Task: estimate the PBEsol result for AlPN2 (space group No. 115).
Answer: density 3.355 g/cm3, avg. NN distance r_NN 1.899 Å, lattice constant a 3.360 Å, lattice constant c 7.537 Å and average distance from the P site to its 4 nearest neighbors 1.888 Å

Q: What does r2SCAN+rVV10 give for AuGaTiS4 (space group Imma)?
A: The density is 5.32 g/cm3, the ΔE vs. competing phases is 198 meV atom⁻¹, the cohesive energy per atom is 4.19 eV atom⁻¹ and the DOS(E_F) is 0.42 per eV per atom.

Q: What does r2SCAN give for X2-Lu2SiO5 (space group C2/c)?
A: The density is 7.42 g/cm3, the ΔE vs. competing phases is -10 meV atom⁻¹ and the cohesive energy per atom is 7.06 eV atom⁻¹.
In experiments on it, the density is 7.4 g/cm³.

Q: What does r2SCAN give for SrBON (space group No. 14)?
A: The density is 4.17 g/cm3, the ΔE vs. competing phases is 0 meV atom⁻¹ and the cohesive energy per atom is 6.08 eV atom⁻¹.

Q: What does r2SCAN+rVV10 give for C12H12CoN8O2 (space group No. 14)?
A: The density is 1.85 g/cm3.

Task: estimate the r2SCAN result for CaLiAsO4 (space group No. 63).
Answer: density 3.50 g/cm3, ΔE vs. competing phases 31 meV atom⁻¹ and cohesive energy per atom 4.87 eV atom⁻¹

Q: What does r2SCAN+rVV10 give for SnAl4Sb2Te (space group No. 82)?
A: The density is 4.19 g/cm3, the ΔE vs. competing phases is 46 meV atom⁻¹ and the cohesive energy per atom is 3.50 eV atom⁻¹.

Q: What does r2SCAN+rVV10 give for ZnCo2 (space group No. 164)?
A: The density is 8.90 g/cm3, the cohesive energy per atom is 3.86 eV atom⁻¹ and the DOS(E_F) is 0.567 per eV per atom.

Task: estimate the r2SCAN+rVV10 result for MgCa3Te4 (space group No. 221).
Answer: density 4.44 g/cm3, ΔE vs. competing phases 45 meV atom⁻¹ and cohesive energy per atom 3.97 eV atom⁻¹

Q: What does r2SCAN give for Pb4IrCa12 (space group No. 229)?
A: The density is 4.57 g/cm3, the cohesive energy per atom is 2.99 eV atom⁻¹ and the DOS(E_F) is 0.766 per eV per atom.

Task: estimate the HSE06+D3 result for ordered Zr0.5Ti0.5F2 (space group No. 6).
Answer: density 4.664 g/cm3, avg. NN distance r_NN 2.132 Å, average nearest-neighbor distance around Ti (CN = 6) 2.123 Å and average nearest-neighbor distance around Zr (CN = 6) 2.190 Å

Task: estimate the r2SCAN result for Ga8Si (space group P2/c).
Answer: density 5.52 g/cm3, ΔE vs. competing phases 29 meV atom⁻¹, cohesive energy per atom 3.01 eV atom⁻¹ and DOS(E_F) 0.14 per eV per atom

Task: estimate the r2SCAN+U result for RbCrF6 (space group R-3).
Answer: density 3.49 g/cm3 and ΔE vs. competing phases -53 meV atom⁻¹

Q: What does r2SCAN+rVV10 give for amorphous Al48Hf42Si5Zr5 oxynitride with 33% N (remark: a learned potential made the glass)?
A: The density is 6.41 g/cm3.

Task: estimate the r2SCAN+rVV10 result for a-Ge0.09As0.15Te0.56S0.2 (remark: a learned potential made the glass).
Answer: density 4.84 g/cm3

Q: What does r2SCAN give for TiMgDy2O6 (space group No. 14)?
A: The density is 7.30 g/cm3 and the ΔE vs. competing phases is -6 meV atom⁻¹.

Q: What does r2SCAN give for Sn15Zn16RhAs24N8 (space group No. 1)?
A: The density is 5.85 g/cm3, the ΔE vs. competing phases is 120 meV atom⁻¹, the cohesive energy per atom is 3.00 eV atom⁻¹ and the DOS(E_F) is 0.03 per eV per atom.

Q: What does r2SCAN+rVV10 give for Au5CuSe3 (space group No. 12)?
A: The density is 11.18 g/cm3, the ΔE vs. competing phases is 35 meV atom⁻¹, the cohesive energy per atom is 3.52 eV atom⁻¹ and the DOS(E_F) is 0.12 per eV per atom.

Q: What does r2SCAN give for Ag3VS2Se2 (space group Cmm2)?
A: The density is 4.442 g/cm3, the avg. NN distance r_NN is 2.365 Å, the lattice constant a is 8.316 Å, the lattice parameter b is 8.840 Å, the lattice constant c is 6.067 Å and the average distance from the Ag site to its 4 nearest neighbors is 2.541 Å.

Q: What does a learned potential give for a-Ge0.12As0.36Te0.52?
A: The density is 5.196 g/cm3, the number density of atoms is 30.667 atoms/nm³ and the average CN is 2.695.

Task: estimate the r2SCAN result for RhTe2 (space group R-3m).
Answer: density 7.50 g/cm3, ΔE vs. competing phases 77 meV atom⁻¹, cohesive energy per atom 3.72 eV atom⁻¹ and DOS(E_F) 0.44 per eV per atom
Experimentally, RhTe2 (pyrite, Pa-3) has a density of 8.89 g/cm³ (polycrystal, X-ray density from lattice parameter).

Task: estimate the PBEsol result for NbLaB4 (space group No. 191).
Answer: density 6.952 g/cm3, avg. NN distance r_NN 2.091 Å, lattice constant a 3.133 Å, lattice constant c 7.729 Å and average distance from the La site to its 12 nearest neighbors 2.867 Å

Q: What does r2SCAN give for Ti3Pd4 (space group I4/mmm)?
A: The density is 8.70 g/cm3, the ΔE vs. competing phases is 22 meV atom⁻¹, the cohesive energy per atom is 4.93 eV atom⁻¹ and the DOS(E_F) is 0.86 per eV per atom.

Q: What does r2SCAN give for FeScGaAlN4 (space group Pc)?
A: The density is 4.44 g/cm3, the ΔE vs. competing phases is 151 meV atom⁻¹ and the cohesive energy per atom is 5.29 eV atom⁻¹.

Task: estimate the r2SCAN result for Cd2Zn3O5 (space group C2).
Answer: density 6.21 g/cm3, ΔE vs. competing phases 51 meV atom⁻¹ and cohesive energy per atom 3.51 eV atom⁻¹

Task: estimate the PBEsol result for BiSnNb6 (space group No. 200).
Answer: density 9.951 g/cm3, avg. NN distance r_NN 2.700 Å, lattice constant a 5.286 Å and average distance from the Sn site to its 12 nearest neighbors 2.949 Å

Q: What does r2SCAN give for Ga3FeSc4 (space group No. 123)?
A: The density is 5.10 g/cm3.

Q: What does r2SCAN give for BiBa4O6 (space group No. 167)?
A: The density is 6.75 g/cm3, the ΔE vs. competing phases is 36 meV atom⁻¹ and the cohesive energy per atom is 4.89 eV atom⁻¹.

Q: What does r2SCAN give for Au2Zn3F12 (space group No. 2) (non-spin-polarized)?
A: The density is 6.02 g/cm3 and the cohesive energy per atom is 3.13 eV atom⁻¹.

Q: What does r2SCAN+rVV10 give for amorphous Hf83Al17 oxynitride with 5% N (remark: a learned potential made the glass)?
A: The density is 8.80 g/cm3.

Task: estimate the r2SCAN result for Ir8Fe (space group No. 139).
Answer: density 20.98 g/cm3, ΔE vs. competing phases 38 meV atom⁻¹, cohesive energy per atom 6.88 eV atom⁻¹ and DOS(E_F) 0.87 per eV per atom

Task: estimate the r2SCAN result for Co0.76Cr0.12P0.12 amorphous alloy (remark: a learned potential made the glass).
Answer: density 8.085 g/cm3, mean coordination number (MCN) 12.24, mean bond length ⟨d⟩ 2.515 Å and energy of formation ΔE_f 0.042 eV atom⁻¹